First-principles data

| Formula | Space group | Case | Method | Isomer shift against a source in SmPd3 (Gd) [mm/s] | Quadrupole coupling (Gd) [mm/s] |
|---|---|---|---|---|---|
| GdN | Fm3̄m, #225 | 155Gd Mössbauer effect | r²SCAN | 0.43 | 0.00 |